Computed values

Compound & Space group & System & Functional & Remark & Result \\
\hline
Rb2CuAuS2 & C2/m & - & r²SCAN+rVV10 & - & rubidium 4p occupation number per atom 6.0; rubidium 4p band centre (filled states only, valence band top at zero) -11.43 eV; copper 3d occupation number per atom 9.7; copper 3d band centre (filled states only, valence band top at zero) -2.24 eV; gold 5d occupation number per atom 9.6; gold 5d band centre (filled states only, valence band top at zero) -4.23 eV \\
orthorhombic BaZnO$_{2}$ (barium zincate) & Pnma, orthorhombic & (100) surface plane, 9.0 Å thick & DFT-PBEsol & - & γ$_{surf}$ 0.97 J m⁻² \\
rhombohedral Al1 B6 Ba7 O18 & R$\bar{3}$, rhombohedral & - & DFT-r2SCAN & - & hydrostatic bulk modulus 67.7 GPa \\
Ba2SrBi2 & Cmc21 & at 600 K & r²SCAN+rVV10 & - & cubic-to-harmonic force ratio in percent at classical thermal displacements 28; percentage contribution of four-phonon processes to the scattering of heat-carrying phonons 15; off-diagonal contribution to lattice thermal conductivity in percent 30 \\
tetragonal Ac1 Au1 Ga6 & P4/mmm, tetragonal & - & DFT-r2SCAN & - & reflectance at a wavelength of 450 nm 61 %; reflectance at a wavelength of 550 nm 59 %; reflectance at a wavelength of 633 nm 58 %; reflectance at a wavelength of 650 nm 57 % \\
CoSi(100) (P2$_{1}$3) on BaZnF$_{4}$(010) (Cmc2$_{1}$) & - & - & r²SCAN+rVV10 & - & shortest interfacial contact distance 2.13 Å; interface dipole Δ 1.08 eV \\
Nb4S3Se5 & P3m1 & -1.2% uniaxial strain along [1-100] & r²SCAN+D3(BJ) & - & lowest zone-center optical phonon frequency (negative if imaginary) 11.84 1/cm \\
orthorhombic Al1 Cs1 Cu1 F6 & Pnma, orthorhombic & - & DFT-r2SCAN & - & electron DOS effective mass 9.5 mₑ; conduction band effective density of states N$_{c}$ at 300 K 7.3e+20 cm^-3; gap to the next-higher conduction band in the same spin channel 0.00 eV; effective mass (holes) 13 mₑ; density-of-states mass m$_{d}$* for holes 12 mₑ; VB effective density of states at 300 K 1e+21 cm^-3 \\
vasilite (Pd$_{16}$S$_{7}$) & - & Mn at infinite dilution & DFT-r2SCAN & it replaces Pd; with a chemical potential of -0.08 eV for the replaced atom & ΔH$_{sol}$ (elemental solute reference) -1.44 eV \\
monoclinic S7 Sc2 Y3 & C2/m, monoclinic & - & DFT-r2SCAN & - & volume 21.3 Å^3/atom \\
tetragonal Ag1 Tb1 Te2 & P$\bar{4}$2$_{1}$m, tetragonal & - & r²SCAN+rVV10 & - & B/G ratio 2.03; speed of longitudinal sound waves 3.26 km/s; transverse speed of sound 1.78 km/s; Debye sound velocity v$_{D}$ 1.98 km/s; Debye temperature 191 K; minimum phonon thermal conductivity 0.40 W/(m K) \\
Li2TlSbCl6 & R-3 & - & r²SCAN+rVV10 & - & average electron effective mass 1.00 mₑ \\